monoclinic CsRb₂HfBr₈ (P2/m) | r²SCAN+rVV10 | luminous transmittance of a 10 nm thick film: 98 % | hyperbolic bandwidth: 1.46 eV | mean imaginary part of the interband dielectric function from 800 to 2500 nm: 0.00